DFT results

| Compound | Space group | Theory | Remark | Total magnetic moment [μB per formula unit] |
|---|---|---|---|---|
| Ti₂O₃ | C2/m, monoclinic | r2SCAN | the magnetic order is undecided | 0.66 |